CoPtCu₂ [I4/mmm] by AM05 (remark: another spin order may be lower) => total magnetic moment 2.07 μB/formula unit
YRuClO6 [P21/c] by r2SCAN+rVV10 => total magnetic moment 0.00 μB/formula unit
KSrAs [P4/nmm] by r²SCAN => total magnetic moment 0.00 μB/formula unit
In3Sb2As [I-4m2] by r2SCAN+rVV10 => total magnetic moment 0.00 μB/formula unit
VPtAl₂ [P4/mmm] by r²SCAN => total magnetic moment 0.00 μB/formula unit
CsFe2Se3 [Cmcm] by PBEsol (remark: other calculations of this phase find no net moment) => total magnetic moment 0.77 μB/formula unit
MnNi₆Ge [P4/mmm] by r²SCAN => total magnetic moment 6.47 μB/formula unit
TiV₂O₇ [Pa3̄] by HSE06 => total magnetic moment 0.00 μB/formula unit
Sr2Co2O5 [Ima2] by LDA => total magnetic moment 0.19 μB/formula unit
FeNbTe2 [P21/c] by r2SCAN+rVV10 (remark: the magnetic order is undecided) => total magnetic moment 1.99 μB/formula unit
CePt [Cmcm] by revTPSS => total magnetic moment 0.65 μB/formula unit
LiNbO3-type lithium tantalate by r2SCANh => total magnetic moment 0.00 μB/formula unit